Simulation summary

| Crystal | Space group | Theory | Remark | Magnetic moment [μB/formula unit] |
|---|---|---|---|---|
| Zn2V2CrO8 | Cmce | PBE+U | another spin order may be lower | 4.00 |
| FeNi15Zn4 | P4/mmm | r²SCAN | - | 10.79 |
| Cu5Si2 | P-42c | r²SCAN | - | 0.00 |
| Hf6RuSb2 | P-62m | r²SCAN | - | 0.00 |